{"formula": "AgPtW", "sg": "P4/nmm", "xc": "DFT (r2SCAN)", "unit cell volume [Å³]": 96.03, "number of formula units Z": 2, "volume per atom [Å³]": 16.01}
{"formula": "A15 IrTi3", "sg": "Pm-3n", "xc": "r²SCAN0", "volume of the conventional unit cell (Z = 2) [Å³]": 123.8}
{"formula": "Ba3Ru2O9", "sg": "R-3c", "xc": "DFT (r2SCAN)", "cell volume V (hexagonal axes, Z = 6) [Å³]": 1206}
{"formula": "ordered Mg0.25Cd0.75Se", "sg": "Amm2", "xc": "WC", "cell volume (16 atoms) [Å³]": 447.6, "volume per atom [Å³]": 27.97}
{"formula": "Sr4AsBr5", "sg": "C2/m", "xc": "BLYP", "volume of the unit cell (Z = 2) [Å³]": 810.4}
{"formula": "SrTi2GeO6", "sg": "P4/mmm", "xc": "MACE-MPA-0 (machine-learned potential)", "volume of the unit cell (Z = 1) [Å³]": 120.6, "volume per atom [Å³]": 12.06}
{"formula": "Sn4TeS7", "sg": "P3m1", "xc": "rVV10", "volume of the unit cell [Å³]": 300.0, "number of formula units Z": 1}
{"formula": "Zr2PaLi3Se6", "sg": "C2/m", "xc": "DFT (r2SCAN)", "cell volume V [Å³]": 514.1, "number of atoms in the cell": 24}
{"formula": "delafossite copper aluminum dioxide", "sg": "R-3m", "xc": "DFT (PBE)", "cell volume V (hexagonal axes, 12 atoms) [Å³]": 123.1}
{"formula": "La3CoGa3Ge2", "sg": "P-62m", "xc": "MACE-MPA-0 (machine-learned potential)", "cell volume V (Z = 1) [Å³]": 198.0}
{"formula": "BiSbSeTe2", "sg": "C2", "xc": "PET-OMAD-S (machine-learned potential)", "unit cell volume (Z = 4) [Å³]": 603.6, "volume per atom [Å³]": 30.18}
{"formula": "GaPdLi2", "sg": "F-43m", "xc": "PET-OMAD-S (machine-learned potential)", "cell volume (16 atoms) [Å³]": 217.3}